First-principles data

crystal  symmetry  case  theory  spin splitting of the conduction band edge (G0W0 on r2SCAN+U with SOC) [eV]  energy of the lowest empty d state above the CBM (G0W0 on r2SCAN+U, with SOC) [eV]
LiNi3O4  C2/m  start: r²SCAN+U  spin-polarised G₀W₀@r²SCAN+U (with PBEsol+U's spin-orbit coupling added)  1.45  0.00